DFT results

compound & space group & functional & remark & net spin moment [μ_B/atom] \\
\hline
Fe$_2$Ba$_2$O$_5$ & No. 123 & SCAN & not the ground state & 1.05 \\